When Sc₂LaO₄ [Cmcm, No. 63] is calculated with HSE06 hybrid DFT, the unit cell volume (28 atoms) is 354.0 Å³ and the volume per atom is 12.64 Å³.